When the (001) surface of Pd7Se4 (space group P21212) (slab: large) is calculated with learned potential, on a structure that it relaxed and DFT didn't, the adsorption energy of CO by a learned potential, on a structure that it relaxed and DFT didn't is -0.429 eV.